Computed values

compound  symmetry  theory  real permittivity ε′ at 633 nm  ε2 at 633 nm
YRh3Ge2  P63/mmc  r²SCAN  3.1  16
PSi3Te3Y8  #166  r²SCAN+rVV10  5.1  13